Simulation summary

Within PET-OMat-S (machine-learned potential), Ti2Ir5Mn (Amm2) is found to have a unit-cell volume of 231.3 Å³ and a number of atoms in the cell of 16. Within PET-OMat-S (machine-learned potential), IrRu3 (Pm-3m) is found to have a unit-cell volume (Z = 1) of 55.84 Å³.